{"formula": "Na2PdSe2", "sg": "#36", "xc": "DFT (r2SCAN)", "vibrational frequency with the highest IR intensity [cm-1]": 230, "integrated molar absorption coefficient of the strongest IR band [km/mol]": 198, "IR intensity summed over all modes [km/mol]": 680, "wavenumber of the highest-lying longitudinal polar phonon [cm-1]": 249}
{"formula": "AsOS", "sg": "#139", "xc": "DFT (r2SCAN)", "density ρ [g/cm3]": 4.551, "average nearest-neighbor distance [Å]": 2.095, "unit-cell edge length a [Å]": 3.597, "lattice constant c [Å]": 13.87, "avg. NN distance at the As site (4 neighbors) [Å]": 2.127}
{"formula": "CaTiGeO5", "sg": "C2/c", "xc": "DFT (r2SCAN)", "depth of the electron polaron state below the conduction band minimum [eV]": 1.21, "self-trapping energy of the electron polaron [eV]": 0.36, "E_CBM − E_level for an electron self-trapped on titanium [eV]": 1.21}
{"formula": "B5KO9Pb", "sg": "#14", "xc": "DFT (r2SCAN)", "ΔHf [eV per atom]": -2.45}
{"formula": "BaGe2Sr2Zn2", "sg": "#166", "xc": "r2SCAN+rVV10", "net magnetic moment of the monolayer [μB per formula unit]": 1.88, "monolayer thickness excluding van der Waals radii [Å]": 9.06, "lattice strain on going from bulk to free-standing monolayer [%]": 0.4, "interlayer spacing in the crystal [Å]": 12.99, "min. interlayer contact length [Å]": 4.54}
{"formula": "Ba2H7InO7", "sg": "#15", "xc": "hybrid DFT (HSE06)", "calculated minimum direct energy gap [eV]": 5.45, "calculated band gap with SOC [eV]": 5.43}
{"formula": "C15 LuFe2", "sg": "Fd-3m", "case": "(100) surface, ending in 2 Fe over Lu", "xc": "DFT (r2SCAN)", "vacuum work function [eV]": 3.79}
{"formula": "MgSc2S4(110) covered by BaF2(110)", "xc": "r2SCAN+rVV10", "W_sep [J m⁻²]": 0.757, "minimum distance across the interface d_min [Å]": 2.02, "interface dipole Δ [eV]": -1.72}